Computed values

compound; symmetry; system; theory; remark; result
Sr2ZnN2; #139; N vacancy defect; r2SCAN with HSE06 band edges; further charges may be stable; "transition level ε(+1/0) measured from the VBM 1.65 eV; transition level ε(+1/0) measured down from the CBM 0.02 eV"
In2Se2S; #109; H interstitial; DD-RSH-CAM; further charges may be stable; "transition level ε(+1/-1) measured from the VBM 2.42 eV; transition level ε(+1/-1) measured down from the CBM 0.67 eV"